DFT results

According to the Bethe-Salpeter equation (on r2SCAN's bands), zircon-type ScVO4 (I41/amd) (gap: HSE06) has a Bethe-Salpeter binding energy E_b of the first singlet exciton of 0.753 eV, a first bright exciton energy above S_1 of 338 meV, an E(first non-dark singlet) − E(S_1) of 318 meV and a singlet–triplet exchange splitting of the lowest exciton of 355.6 meV.